Q: What does r²SCAN with HSE06 band edges give for Si on Ga's site in Ca2BiGaO6 (space group P21/c) (remark: further charges may be stable)?
A: The transition level below conduction band (+1/0) is 0.02 eV.

Q: What does HSE06 give for a missing Mg atom in Mg3ZnTe4 (space group P-43m, no. 215) (remark: further charges may be stable)?
A: The transition level below conduction band (+3/+2) is 2.72 eV, the transition level above valence band (+2/0) is 0.45 eV, the transition level below conduction band (+2/0) is 2.37 eV, the transition level above valence band (0/-2) is 1.10 eV and the transition level below conduction band (0/-2) is 1.72 eV.

Task: estimate the r²SCAN+rVV10 with HSE06 band edges result for interstitial H in Ba4Bi2O (space group I4mm, no. 107).
Answer: transition level below conduction band (+1/-1) 0.75 eV

Q: What does HSE06 give for Ni on W's site in WMoSe4 (space group P-6m2)?
A: The transition level below conduction band (+1/0) is 1.21 eV, the transition level above valence band (0/-1) is 0.76 eV, the transition level above valence band (-1/-2) is 1.37 eV and the transition level below conduction band (-1/-2) is 0.05 eV.

Task: estimate the r²SCAN with HSE06 band edges result for Si on Zr's site in Zr3SiO8 (space group I-42m) (site 4d at 0 0.5 0.25).
Answer: transition level below conduction band (+4/+3) 5.42 eV

Task: estimate the r²SCAN+rVV10 with HSE06 band edges result for a native O interstitial in PrOBr (space group P4/nmm, no. 129) (remark: further charges may be stable; 4f levels left out).
Answer: transition level below conduction band (+2/0) 5.32 eV, transition level above valence band (0/-1) 2.86 eV, transition level below conduction band (0/-1) 2.67 eV, transition level above valence band (-1/-2) 3.31 eV and transition level below conduction band (-1/-2) 2.22 eV

Q: What does r²SCAN with HSE06 band edges give for interstitial O in Ca3TeO6 (space group P21/c)?
A: The transition level below conduction band (+2/+1) is 5.12 eV, the transition level above valence band (+1/0) is 1.02 eV, the transition level below conduction band (+1/0) is 4.43 eV, the transition level above valence band (0/-2) is 3.52 eV and the transition level below conduction band (0/-2) is 1.94 eV.

Task: estimate the r²SCAN with HSE06 band edges result for interstitial W in YWN3 (space group C2/c) (remark: further charges may be stable).
Answer: transition level below conduction band (+6/+4) 2.54 eV, transition level above valence band (+4/+3) 1.09 eV, transition level below conduction band (+4/+3) 2.28 eV, transition level above valence band (+3/+2) 1.81 eV and transition level below conduction band (+3/+2) 1.57 eV

Q: What does r²SCAN with HSE06 band edges give for N replacing O in β-Al2TiO5 (space group Cmcm, no. 63) (crystallographic site 4c, frac. coords. [0, 0.24, 0.25])?
A: The transition level below conduction band (+3/+2) is 4.28 eV.

Q: What does r²SCAN with HSE06 band edges give for N on S's site in Nd2Ti2O5S2 (space group I4/mmm) (remark: further charges may be stable; 4f levels left out)?
A: The transition level below conduction band (0/-1) is 1.82 eV.

Task: estimate the r²SCAN+rVV10 with HSE06 band edges result for interstitial H in α-TiNBr (space group Pmmn, no. 59).
Answer: transition level below conduction band (+1/0) 0.01 eV

Q: What does r²SCAN with HSE06 band edges give for Pb vacancy in PbUO4 (space group Pbcm) (remark: further charges may be stable)?
A: The transition level below conduction band (+2/0) is 2.94 eV, the transition level above valence band (0/-2) is 0.41 eV and the transition level below conduction band (0/-2) is 2.73 eV.

Task: estimate the r²SCAN with HSE06 band edges result for O on N's site in chalcopyrite ZnSnN2 (space group I-42d) (remark: further charges may be stable).
Answer: transition level below conduction band (+1/0) 0.01 eV

Task: estimate the HSE06 result for a missing Ti atom in In2TiO5 (space group Pnma, no. 62).
Answer: transition level below conduction band (+4/+3) 3.26 eV, transition level above valence band (+1/-1) 1.93 eV and transition level below conduction band (+1/-1) 1.76 eV

Q: What does r²SCAN with HSE06 band edges give for O replacing F in BaTiF6 (space group R-3m, no. 166)?
A: The transition level below conduction band (+3/+2) is 6.44 eV, the transition level above valence band (+2/+1) is 1.41 eV, the transition level below conduction band (+2/+1) is 5.30 eV, the transition level above valence band (+1/0) is 1.84 eV and the transition level below conduction band (+1/0) is 4.87 eV.

Experimentally, TiO2 (phase not stated) has a defect level below the conduction band of 0.2 eV (for Nb, donor, impurity ionisation energy).
Q: What does r²SCAN with HSE06 band edges give for Nb replacing Ti in anatase (TiO2) (remark: further charges may be stable)?
A: The transition level below conduction band (+1/0) is 0.00 eV.

Q: What does DD-RSH-CAM give for interstitial Ag in GaAs?
A: The transition level below conduction band (+1/0) is 0.00 eV.

Q: What does r²SCAN with HSE06 band edges give for N replacing O in columbite-type SnO2?
A: The transition level below conduction band (+3/+2) is 2.34 eV, the transition level above valence band (0/-1) is 2.93 eV and the transition level below conduction band (0/-1) is 0.20 eV.

Task: estimate the HSE06 result for a missing O atom in amorphous Si-N-O (40 at.% N and 20 at.% O, balance Si) (average over sites) (remark: this method failed its lab check in oxides; a learned potential made the glass).
Answer: transition level below conduction band (+2/0) 3.82 eV

Q: What does r²SCAN with HSE06 band edges give for Nb on Ti's site in ilmenite-type ZnTiO3 (space group R-3)?
A: The transition level below conduction band (+1/0) is 0.78 eV.